Computed values

[r²SCAN+rVV10] Sr2PtSbN (P4/mmm, no. 123): calculated band gap E_g = 0.00 eV